Calculated properties

Task: estimate the HSE06 hybrid DFT result for orthorhombic TeSO4 in Ima2.
Answer: unit-cell volume 366.3 Å³ and number of atoms in the cell 24

Q: What does PET-OMat-S (machine-learned potential) give for monoclinic SnPb3S4 in C2/c?
A: The cell volume V (32 atoms) is 848.7 Å³.

Q: What does TPSS give for orthorhombic TiTa2ZrB4 in Pmm2?
A: The unit cell volume is 92.59 Å³ and the number of formula units Z is 1.

Task: estimate the r2SCAN meta-GGA result for orthorhombic InAu2Cu2Sb in Imm2.
Answer: volume of the conventional unit cell (Z = 2) 216.4 Å³ and volume per atom 18.03 Å³

Task: estimate the PET-OMat-S (machine-learned potential) result for RuCo2PtAl4 in P4/mmm.
Answer: unit cell volume 103.5 Å³ and number of atoms in the cell 8

Q: What does SG4 give for monoclinic Ge2BiSbTe5 in Cm?
A: The conventional cell volume (Z = 2) is 538.7 Å³.

Q: What does MACE-MPA-0 (machine-learned potential) give for NbMo in I41/amd?
A: The cell volume V is 268.4 Å³, the number of atoms in the cell is 16 and the volume per atom is 16.77 Å³.

Q: What does r2SCAN+U+rVV10 give for monoclinic TiK3Cl6 in P21/c?
A: The unit cell volume (40 atoms) is 1066 Å³.

Task: estimate the DFT (PBEsol) result for orthorhombic Zr2LaKO6 in Pmm2.
Answer: volume of the unit cell 140.2 Å³ and number of atoms in the cell 10

Q: What does r2SCAN meta-GGA give for V4WGaC4 in P-6m2?
A: The cell volume (10 atoms) is 103.3 Å³.

Task: estimate the r2SCAN meta-GGA result for rhombohedral ZrTiO4 in R-3m.
Answer: unit cell volume (hexagonal axes) 365.0 Å³ and number of atoms in the cell 36

Task: estimate the optB88-vdW result for monoclinic GaIr4Ta2Sr2 in C2/m.
Answer: unit cell volume 397.8 Å³ and number of atoms in the cell 18

Task: estimate the DFT (PBEsol) result for PtMn in P4/mmm (remark: doubtful: the run may have ended in a false, metastable or unconverged electronic or spin state).
Answer: unit cell volume (2 atoms) 27.80 Å³

Task: estimate the SevenNet-l3i5 (machine-learned potential) result for cubic AlZnRhIr in F-43m.
Answer: unit-cell volume (Z = 4) 220.7 Å³

Q: What does r2SCAN meta-GGA give for tetragonal ZnCdCaSi2 in I-4m2?
A: The volume of the conventional unit cell (10 atoms) is 197.8 Å³ and the volume per atom is 19.78 Å³.

Q: What does AM05 give for orthorhombic bismuth oxysulphide in Pnnm?
A: The cell volume V (10 atoms) is 174.6 Å³.

Task: estimate the SOGGA result for CoAg4Cu5 in P3m1.
Answer: unit cell volume 134.1 Å³ and number of atoms in the cell 10

Q: What does DFT (PBEsol) give for Y3GaAlSb5 in R3m?
A: The unit cell volume (hexagonal axes) is 1059 Å³, the number of atoms in the cell is 30 and the volume per atom is 35.31 Å³.

Q: What does DFT (PBEsol) give for B2 PdMn in Pm-3m?
A: The volume of the unit cell (2 atoms) is 28.91 Å³ and the volume per atom is 14.46 Å³.

Q: What does r2SCAN+U give for NiPtRh2O6 in R3?
A: The unit cell volume (hexagonal axes) is 316.5 Å³ and the number of atoms in the cell is 30.

Task: estimate the DFT (PBEsol) result for half-Heusler AlLiGe.
Answer: volume of the unit cell (Z = 4) 210.9 Å³

Q: What does r2SCAN+rVV10 give for Cu3PSeS3 in Pc?
A: The volume of the conventional unit cell (16 atoms) is 282.9 Å³.

Task: estimate the r2SCAN meta-GGA result for tetragonal AlBN2 in P-4m2.
Answer: volume of the unit cell (4 atoms) 32.27 Å³

Q: What does r2SCAN meta-GGA give for Ca2Y3Si3O13 in P63/m?
A: The unit cell volume is 522.9 Å³ and the number of atoms in the cell is 42.